First-principles data

r2SCAN meta-GGA predicts that monoclinic BaO$_{5}$Si$_{2}$ has a conventional cell volume of 1465 Å³ and a number of formula units Z of 12.

HSE06 hybrid DFT gives Ga$_{3}$NiSr [I4mm] a unit cell volume of 193.4 Å³ and a number of atoms in the cell of 10.

DFT (PBE) gives AcBaIn$_{6}$ [Fm-3m] a unit-cell volume (32 atoms) of 985.6 Å³ and a volume per atom of 30.80 Å³.

r2SCAN meta-GGA predicts that FeAu2In [Pmmm] has a unit cell volume (Z = 1) of 68.84 Å³ and a volume per atom of 17.21 Å³.